{"compound": "Al4CO4", "space_group": "Cmc21", "system": "C 1s core level", "method": "HSE06", "core-electron binding energy (CEBE) measured from the VB top [eV]": 278.86}
{"compound": "NaNd2OsO6", "space_group": "P21/c", "method": "r2SCAN", "m*_h,b [m_e]": 2.4, "hole effective mass at 4° from the a axis [m_e]": 9.3, "hole effective mass at 4 degrees from the direction perpendicular to the ab plane [m_e]": 24}